Calculated properties

Compound; Space group; Theory; Result
V₂AuCu; P4mm, tetragonal; PBEsol; "mean ρ_0 × λ over crystal directions 8.042 10⁻¹⁶ Ω m²; product of resistivity and electron mean free path in the ab plane 6.905 10⁻¹⁶ Ω m²; ρλ product along [001] 11.99 10⁻¹⁶ Ω m²; polycrystalline Poisson's ratio ν (Hill average) 0.381"
LaAgZn₂; R3m, rhombohedral; PBEsol; "mean ρ_0 × λ over crystal directions 13.52 10⁻¹⁶ Ω m²; product of resistivity and electron mean free path in the ab plane 11.07 10⁻¹⁶ Ω m²; ρλ product along [001] 24.30 10⁻¹⁶ Ω m²; polycrystalline Poisson's ratio ν (Hill average) 0.364; longitudinal sound speed in the polycrystalline material 3.571 km s⁻¹; v_t (polycrystal) 1.653 km s⁻¹"
VTa₂Mo; P4/mmm, tetragonal; PBEsol; "mean ρ_0 × λ over crystal directions 5.002 10⁻¹⁶ Ω m²; product of resistivity and electron mean free path in the ab plane 4.958 10⁻¹⁶ Ω m²; ρλ product along [001] 5.093 10⁻¹⁶ Ω m²; polycrystalline Poisson's ratio ν (Hill average) 0.394; longitudinal sound speed in the polycrystalline material 4.640 km s⁻¹; v_t (polycrystal) 1.940 km s⁻¹"
NbGe₂; I4/mmm, tetragonal; PBEsol; "mean ρ_0 × λ over crystal directions 13.88 10⁻¹⁶ Ω m²; product of resistivity and electron mean free path in the ab plane 12.59 10⁻¹⁶ Ω m²; ρλ product along [001] 17.47 10⁻¹⁶ Ω m²; polycrystalline Poisson's ratio ν (Hill average) 0.184; longitudinal sound speed in the polycrystalline material 6.234 km s⁻¹; v_t (polycrystal) 3.880 km s⁻¹"